Computed values

Calculations on TiAgGa2 (space group No. 156) with MACE-MPA-0 (machine-learned potential) (remark: without LO-TO splitting) yield a highest zone-center phonon frequency of 218 cm-1.
Calculations on the (1 0 1) surface of bismuth oxyselenide (Bi2O2Se) (space group No. 139) (7.4 Å thick film) with PET-MAD-S 1.6+D3(BJ) (machine-learned potential) yield a surface energy of 0.66 J/m2.
Calculations on BiUTaO6 (space group No. 7) with r2SCAN yield a calculated least direct gap of 1.00 eV.
With r²SCAN+rVV10, we obtain for In2TeS (space group Pm) a density of 5.20 g/cm³, an energy above competing phases of 26 meV/atom and a cohesive energy of 3.26 eV/atom.
Calculations on Ca2AlNbO6 (space group No. 148) with HSE06 yield a calculated band gap of 5.04 eV.
With r²SCAN+D3, we obtain for SbF3 (space group P63) a density of 4.35 g/cm³. When SbF3 (orthorhombic, Ama2) is measured, the density is 4.379 g/cm³ (294 K).
With r2SCAN, we obtain for Li2YbTl (space group No. 225) (remark: the magnetic order is undecided) a largest atomic moment of 0.17 μB, a magnetisation of 0.03 T, a size of the spin polarisation at Fermi level of 59 % and a lead of parallel spins over the best other order of 1.1 meV per magnetic atom.
With MACE-MPA-0+D3(BJ) (machine-learned potential), we obtain for zincblende beryllium selenide (space group No. 216) a volume of 17.2 Å³/atom.